First-principles data

crystal, symmetry, method, Sommerfeld constant γ from r2SCAN [mJ/(mol K²)]
orthorhombic K-Ag-Cd compound KAgCd, "Imm2, orthorhombic", r2SCAN with the coupling to phonons, 3.18
Sc2Ru12P7, P-6, r2SCAN with the coupling to phonons, 37.32
tetragonal Na-Zn-Ga compound NaZn9Ga2, "I41/amd, tetragonal", r2SCAN with the coupling to phonons, 9.37
NdThSb2, I41/amd, r2SCAN with the coupling to phonons, 5.24
cubic Hf-Zr-Mo compound HfZrMo4, "F-43m, cubic", r2SCAN with the coupling to phonons, 8.86
NaSc3S4, R-3m, r2SCAN with the coupling to phonons, 14.10
Sc6AsSe5, C2/m, r2SCAN with the coupling to phonons, 19.86
orthorhombic lithium palladium hydride (LiPd3H4), "Pbam, orthorhombic", r2SCAN with the coupling to phonons, 5.12
monoclinic Er-Th-Co compound ErThCo, "P21/m, monoclinic", r2SCAN with the coupling to phonons, 6.26